DFT results

We ran DFT (LDA) on monoclinic Ti2NbGeSi5 [C2, #5] and found that its cell volume V (Z = 2) is 254.1 Å³ and its volume per atom is 14.12 Å³. When monoclinic LiNiO2 (lithium nickel oxide) [C2/m, #12] is calculated with PET-OMat-S (machine-learned potential), the conventional cell volume is 68.68 Å³ and the number of formula units Z is 2. When triclinic C8H14O6Te2 [P-1, #2] is calculated with r²SCAN+D3(BJ)-ATM, the cell volume V is 283.9 Å³ and the number of atoms in the cell is 30. We ran hybrid DFT (HSE06) on Mn7Al2O6 [C2/m] and found that its unit cell volume (30 atoms) is 406.3 Å³. When tetragonal Ag2ZnPbO4 [I-4, #82] is calculated with DFT (PBEsol), the volume of the unit cell (16 atoms) is 244.1 Å³. We ran r²SCAN+rVV10 on trigonal Hg3SbF6 [P-31m, #162] and found that its unit cell volume is 164.0 Å³ and its number of atoms in the cell is 10. When tetragonal Ba4Rh2AgAuN2 [I4/mmm, #139] is calculated with hybrid DFT (HSE06), the cell volume (Z = 2) is 502.9 Å³. We ran r²SCAN+D3(BJ)-ATM on Ti [Fm-3m] and found that its volume of the conventional unit cell (4 atoms) is 68.43 Å³ and its volume per atom is 17.11 Å³. We ran RPBE on fcc gold and found that its cell volume (4 atoms) is 75.17 Å³. When cubic YRuGa3 [Pm-3m, #221] is calculated with DFT (r2SCAN), the conventional cell volume (15 atoms) is 261.0 Å³. When orthorhombic Cr3C [Immm, #71] is calculated with MACE-MPA-0 (machine-learned potential), the unit cell volume is 82.89 Å³ and the number of formula units Z is 2. We ran DFT (PBE) on GaV4S8 [F-43m] and found that its cell volume is 920.9 Å³ and its number of formula units Z is 4. We ran hybrid DFT (HSE06) on monoclinic In2AlGaTeSe3 [Cm, #8] and found that its unit cell volume (16 atoms) is 471.4 Å³ and its volume per atom is 29.46 Å³. We ran DFT (r2SCAN) on D019 Ti3Sn [P63/mmc, #194] and found that its unit-cell volume is 142.6 Å³, its number of formula units Z is 2 and its volume per atom is 17.83 Å³. When MnCoNi2 [Pmmm] is calculated with PET-OMat-S (machine-learned potential), the cell volume V is 45.47 Å³ and the number of formula units Z is 1. We ran hybrid DFT (HSE06) on LiMgN [Pnma] and found that its unit cell volume is 123.0 Å³ and its number of atoms in the cell is 12.